Calculated properties

Calculations on BiBO3 [No. 33] with r²SCAN yield a volume of the unit cell (20 atoms) of 248.6 Å³.

Calculations on SnGe4C7 [No. 156] with HSE06 yield a volume of the unit cell (12 atoms) of 138.0 Å³.

With r²SCAN, we obtain for FePt [I41/amd] a volume of the unit cell of 111.8 Å³ and a number of atoms in the cell of 8.

Calculations on SrFeOTe [No. 63] with GGA-PBEsol yield a volume of the unit cell of 346.3 Å³ and a number of formula units Z of 4.

With r²SCAN, we obtain for ScNbFe3Al [No. 160] a volume of the unit cell (hexagonal axes) of 260.5 Å³ and a number of formula units Z of 3.

With OFR2, we obtain for WInAl2 [No. 139] a volume of the unit cell of 131.8 Å³ and a number of atoms in the cell of 8.

With HSE06, we obtain for Cd5Hg2Se7 [No. 160] a volume of the unit cell (hexagonal axes) of 1224 Å³ and a number of formula units Z of 3.

With optPBE-vdW, we obtain for Cr4AgZnSe8 [F-43m] a volume of the unit cell (56 atoms) of 1225 Å³ and a volume per atom of 21.88 Å³.

With HISS, we obtain for Mg2AlNbO6 [No. 146] a volume of the unit cell (hexagonal axes, 30 atoms) of 297.1 Å³.

Calculations on LaRuSi3 [I4mm] with GGA-PBE yield a volume of the unit cell of 182.9 Å³ and a number of formula units Z of 2.

Calculations on Cu2MgGeSe4 [No. 82] with r²SCAN yield a volume of the unit cell (16 atoms) of 362.2 Å³ and a volume per atom of 22.64 Å³.

Calculations on AgInSnSe4 [No. 74] with r2SCAN+rVV10 yield a volume of the unit cell of 720.7 Å³ and a number of formula units Z of 4.